DFT results

## BiGa2O2(AsO4) (space group C2/c, monoclinic), mobile electrons
HSE06 + spin-orbit coupling results
highest power factor over relaxation time (300 K): 3.3 ×10¹⁰ W/(m K² s)
highest power factor over relaxation time (600 K): 8.8 ×10¹⁰ W/(m K² s)
highest power factor over relaxation time (900 K): 15 ×10¹⁰ W/(m K² s)

## AgPt2S4 (space group P2/m, monoclinic), holes
HSE06 + spin-orbit coupling results
highest power factor over relaxation time (300 K): 4.7 ×10¹⁰ W/(m K² s)
highest power factor over relaxation time (600 K): 12 ×10¹⁰ W/(m K² s)
highest power factor over relaxation time (900 K): 19 ×10¹⁰ W/(m K² s)

## Pt5TlAs (space group P4/mmm, tetragonal), mobile electrons
r²SCAN + spin-orbit coupling results
remark: The undoped crystal's own electrons and holes change the coefficient by 10 μV/K or more up to 10²¹ per cm³ at 300 K, up to 10²¹ at 600 K and up to 10²¹ at 900 K, and the second set's often at heavier doping and lower temperature too. Those values hang on the overlap, and on giving electrons and holes the same relaxation time. r2SCAN can close a real gap. HSE06 gives these bands no gap
highest power factor over relaxation time (300 K): 0.68 ×10¹⁰ W/(m K² s)
highest power factor over relaxation time (600 K): 3.9 ×10¹⁰ W/(m K² s)
highest power factor over relaxation time (900 K): 7.9 ×10¹⁰ W/(m K² s)

## rhombohedral bismuth(III) telluride (space group R-3m, rhombohedral), holes
r²SCAN + spin-orbit coupling results
remark: The undoped crystal's own electrons and holes change the coefficient by 10 μV/K or more up to 10¹⁹ per cm³ at 300 K, up to 10²⁰ at 600 K and up to 10²⁰ at 900 K, and the second set's often at heavier doping and lower temperature too. Those values hang on the gap, and on giving electrons and holes the same relaxation time. r2SCAN usually makes a gap too narrow. HSE06 gives these bands a gap of 0.09 eV
highest power factor over relaxation time (with a coefficient of at least 100 microvolt per K, 600 K): 30 ×10¹⁰ W/(m K² s)

## Ca2Ta2O7 (calcium pyrotantalate) (space group Fd-3m, cubic), mobile electrons
HSE06 + spin-orbit coupling results
highest power factor over relaxation time (with a coefficient of at least 100 microvolt per K, 300 K): 8.6 ×10¹⁰ W/(m K² s)

## Mg6PdO8 (space group Fm-3m), holes
r²SCAN + spin-orbit coupling results
remark: The holes are so heavy that they may hop rather than move in bands, which the calculation assumes
highest power factor over relaxation time (300 K): 6.6 ×10¹⁰ W/(m K² s)
highest power factor over relaxation time (600 K): 8.1 ×10¹⁰ W/(m K² s)
highest power factor over relaxation time (900 K): 11 ×10¹⁰ W/(m K² s)

## pyrochlore bismuth platinate, mobile electrons
r²SCAN + spin-orbit coupling results
remark: The undoped crystal's own electrons and holes change the coefficient by 10 μV/K or more up to 10¹⁸ per cm³ at 600 K and up to 10²⁰ at 900 K, and the second set's often at heavier doping and lower temperature too. Those values, of which some even have their sign reversed, hang on the gap, and on giving electrons and holes the same relaxation time. r2SCAN usually makes a gap too narrow. HSE06 gives these bands a gap of 1.83 eV
highest power factor over relaxation time (300 K): 26 ×10¹⁰ W/(m K² s)
highest power factor over relaxation time (600 K): 32 ×10¹⁰ W/(m K² s)
highest power factor over relaxation time (900 K): 34 ×10¹⁰ W/(m K² s)

## BiInTe2 (space group R3m, rhombohedral), holes
r²SCAN + spin-orbit coupling results
remark: The undoped crystal's own electrons and holes change the coefficient by 10 μV/K or more up to 10²⁰ per cm³ at 300 K, up to 10²⁰ at 600 K and up to 10²⁰ at 900 K, and the second set's often at heavier doping and lower temperature too. Those values hang on the overlap, and on giving electrons and holes the same relaxation time. r2SCAN can close a real gap. HSE06 gives these bands no gap
highest power factor over relaxation time (with a coefficient of at least 100 microvolt per K, 900 K): 78 ×10¹⁰ W/(m K² s)

## AgAlGeS4 (space group I-4, tetragonal), holes
r²SCAN + spin-orbit coupling results
highest power factor over relaxation time (300 K): 18 ×10¹⁰ W/(m K² s)
highest power factor over relaxation time (600 K): 32 ×10¹⁰ W/(m K² s)
highest power factor over relaxation time (900 K): 34 ×10¹⁰ W/(m K² s)

## SrB12H12 (space group P31c), electrons
HSE06 + spin-orbit coupling results
highest power factor over relaxation time (300 K): 9.5 ×10¹⁰ W/(m K² s)
highest power factor over relaxation time (600 K): 19 ×10¹⁰ W/(m K² s)
highest power factor over relaxation time (900 K): 24 ×10¹⁰ W/(m K² s)

## Na3MoO3N (space group Pmn21, orthorhombic), holes
r²SCAN + spin-orbit coupling results
remark: The holes are so heavy that they may hop rather than move in bands, which the calculation assumes
highest power factor over relaxation time (300 K): 14 ×10¹⁰ W/(m K² s)
highest power factor over relaxation time (600 K): 16 ×10¹⁰ W/(m K² s)
highest power factor over relaxation time (900 K): 15 ×10¹⁰ W/(m K² s)

## C5H6BiCl4N (space group Cc, monoclinic), mobile electrons
HSE06 + spin-orbit coupling results
highest power factor over relaxation time (300 K): 5.4 ×10¹⁰ W/(m K² s)
highest power factor over relaxation time (600 K): 8.4 ×10¹⁰ W/(m K² s)
highest power factor over relaxation time (900 K): 8.6 ×10¹⁰ W/(m K² s)

## Ba2RuH6 (space group Fm-3m, cubic), mobile electrons
r²SCAN + spin-orbit coupling results
highest power factor over relaxation time (300 K): 28 ×10¹⁰ W/(m K² s)
highest power factor over relaxation time (600 K): 54 ×10¹⁰ W/(m K² s)
highest power factor over relaxation time (900 K): 73 ×10¹⁰ W/(m K² s)

## Al2SiTe (space group I-42d), holes
r²SCAN + spin-orbit coupling results
remark: The undoped crystal's own electrons and holes change the coefficient by 10 μV/K or more up to 10¹⁸ per cm³ at 900 K, and the second set's often at heavier doping and lower temperature too. Those values hang on the gap, and on giving electrons and holes the same relaxation time. r2SCAN usually makes a gap too narrow. HSE06 gives these bands a gap of 1.45 eV
highest power factor over relaxation time (with a coefficient of at least 100 microvolt per K, 300 K): 11 ×10¹⁰ W/(m K² s)

## In4S3 (space group Pnnm), holes
r²SCAN + spin-orbit coupling results
remark: The undoped crystal's own electrons and holes change the coefficient by 10 μV/K or more up to 10¹⁸ per cm³ at 900 K, and the second set's often at heavier doping and lower temperature too. Those values hang on the gap, and on giving electrons and holes the same relaxation time. r2SCAN usually makes a gap too narrow. HSE06 gives these bands a gap of 1.03 eV
highest power factor over relaxation time (with a coefficient of at least 100 microvolt per K, 300 K): 3.9 ×10¹⁰ W/(m K² s)

## Te2SO7 (space group Pmn21), electrons
HSE06 + spin-orbit coupling results
highest power factor over relaxation time (300 K): 10 ×10¹⁰ W/(m K² s)
highest power factor over relaxation time (600 K): 16 ×10¹⁰ W/(m K² s)
highest power factor over relaxation time (900 K): 18 ×10¹⁰ W/(m K² s)

## Mg6Bi2PN (space group Fm-3m, cubic), holes
HSE06 + spin-orbit coupling results
highest power factor over relaxation time (300 K): 6.9 ×10¹⁰ W/(m K² s)
highest power factor over relaxation time (600 K): 24 ×10¹⁰ W/(m K² s)
highest power factor over relaxation time (900 K): 41 ×10¹⁰ W/(m K² s)

## Ba3ZrSn2O9 (space group P-3m1, trigonal), mobile electrons
r²SCAN + spin-orbit coupling results
highest power factor over relaxation time (300 K): 2.5 ×10¹⁰ W/(m K² s)
highest power factor over relaxation time (600 K): 6.8 ×10¹⁰ W/(m K² s)
highest power factor over relaxation time (900 K): 12 ×10¹⁰ W/(m K² s)

## AsS2 (space group C2), holes
r²SCAN + spin-orbit coupling results
highest power factor over relaxation time (300 K): 13 ×10¹⁰ W/(m K² s)
highest power factor over relaxation time (600 K): 36 ×10¹⁰ W/(m K² s)
highest power factor over relaxation time (900 K): 54 ×10¹⁰ W/(m K² s)

## Mg3Si9B36C (space group R3m, rhombohedral), mobile electrons
HSE06 + spin-orbit coupling results
highest power factor over relaxation time (300 K): 8.6 ×10¹⁰ W/(m K² s)
highest power factor over relaxation time (600 K): 21 ×10¹⁰ W/(m K² s)
highest power factor over relaxation time (900 K): 34 ×10¹⁰ W/(m K² s)

## CuGe2P3 (space group Cc, monoclinic), holes
r²SCAN + spin-orbit coupling results
remark: The undoped crystal's own electrons and holes change the coefficient by 10 μV/K or more up to 10¹⁸ per cm³ at 300 K, up to 10¹⁹ at 600 K and up to 10²⁰ at 900 K, and the second set's often at heavier doping and lower temperature too. Those values, of which some even have their sign reversed, hang on the gap, and on giving electrons and holes the same relaxation time. r2SCAN usually makes a gap too narrow. HSE06 gives these bands a gap of 0.64 eV
highest power factor over relaxation time (300 K): 8.5 ×10¹⁰ W/(m K² s)
highest power factor over relaxation time (600 K): 25 ×10¹⁰ W/(m K² s)
highest power factor over relaxation time (900 K): 45 ×10¹⁰ W/(m K² s)

## Ba2(NO3)(OH)3 (space group P-62m, hexagonal), mobile electrons
HSE06 + spin-orbit coupling results
remark: The electrons are so heavy that they may hop rather than move in bands, which the calculation assumes
highest power factor over relaxation time (300 K): 6.1 ×10¹⁰ W/(m K² s)
highest power factor over relaxation time (600 K): 9.7 ×10¹⁰ W/(m K² s)
highest power factor over relaxation time (900 K): 11 ×10¹⁰ W/(m K² s)

## sulvanite-type Cu3TaS4 (space group P-43m), electrons
r²SCAN + spin-orbit coupling results
highest power factor over relaxation time (300 K): 16 ×10¹⁰ W/(m K² s)
highest power factor over relaxation time (600 K): 31 ×10¹⁰ W/(m K² s)
highest power factor over relaxation time (900 K): 37 ×10¹⁰ W/(m K² s)

## ScPS4 (scandium thiophosphate) (space group P-1, triclinic), mobile electrons
HSE06 + spin-orbit coupling results
highest power factor over relaxation time (300 K): 8.6 ×10¹⁰ W/(m K² s)
highest power factor over relaxation time (600 K): 16 ×10¹⁰ W/(m K² s)
highest power factor over relaxation time (900 K): 22 ×10¹⁰ W/(m K² s)

## WO2(TeO3) (space group Cc), holes
r²SCAN + spin-orbit coupling results
highest power factor over relaxation time (300 K): 11 ×10¹⁰ W/(m K² s)
highest power factor over relaxation time (600 K): 25 ×10¹⁰ W/(m K² s)
highest power factor over relaxation time (900 K): 32 ×10¹⁰ W/(m K² s)

## Na2CuP (space group Cmcm), electrons
HSE06 + spin-orbit coupling results
highest power factor over relaxation time (300 K): 8.5 ×10¹⁰ W/(m K² s)
highest power factor over relaxation time (600 K): 29 ×10¹⁰ W/(m K² s)
highest power factor over relaxation time (900 K): 53 ×10¹⁰ W/(m K² s)

## Ga3AsTeSe2 (space group Cm, monoclinic), holes
HSE06 + spin-orbit coupling results
highest power factor over relaxation time (300 K): 5.5 ×10¹⁰ W/(m K² s)
highest power factor over relaxation time (600 K): 14 ×10¹⁰ W/(m K² s)
highest power factor over relaxation time (900 K): 23 ×10¹⁰ W/(m K² s)

## orthorhombic perovskite barium plumbate, mobile electrons
HSE06 + spin-orbit coupling results
highest power factor over relaxation time (300 K): 2.4 ×10¹⁰ W/(m K² s)
highest power factor over relaxation time (600 K): 6.9 ×10¹⁰ W/(m K² s)
highest power factor over relaxation time (900 K): 12 ×10¹⁰ W/(m K² s)

## Ag2HgSiTe3Se (space group Cm, monoclinic), holes
HSE06 + spin-orbit coupling results
highest power factor over relaxation time (300 K): 6.4 ×10¹⁰ W/(m K² s)
highest power factor over relaxation time (600 K): 21 ×10¹⁰ W/(m K² s)
highest power factor over relaxation time (900 K): 37 ×10¹⁰ W/(m K² s)

## calcium ferrite-type magnesium aluminum oxide (space group Pnma, orthorhombic), holes
r²SCAN + spin-orbit coupling results
highest power factor over relaxation time (300 K): 22 ×10¹⁰ W/(m K² s)
highest power factor over relaxation time (600 K): 34 ×10¹⁰ W/(m K² s)
highest power factor over relaxation time (900 K): 38 ×10¹⁰ W/(m K² s)

## Ba2In2O5 (barium indate) (space group P4/mmm, tetragonal), mobile electrons
r²SCAN + spin-orbit coupling results
remark: The undoped crystal's own electrons and holes change the coefficient by 10 μV/K or more up to 10¹⁸ per cm³ at 900 K, and the second set's often at heavier doping and lower temperature too. Those values hang on the gap, and on giving electrons and holes the same relaxation time. r2SCAN usually makes a gap too narrow. HSE06 gives these bands a gap of 1.45 eV
highest power factor over relaxation time (300 K): 2.0 ×10¹⁰ W/(m K² s)
highest power factor over relaxation time (600 K): 5.4 ×10¹⁰ W/(m K² s)
highest power factor over relaxation time (900 K): 9.8 ×10¹⁰ W/(m K² s)

## rhombohedral lanthanum oxyfluoride, mobile electrons
r²SCAN + spin-orbit coupling results
highest power factor over relaxation time (300 K): 16 ×10¹⁰ W/(m K² s)
highest power factor over relaxation time (600 K): 25 ×10¹⁰ W/(m K² s)
highest power factor over relaxation time (900 K): 29 ×10¹⁰ W/(m K² s)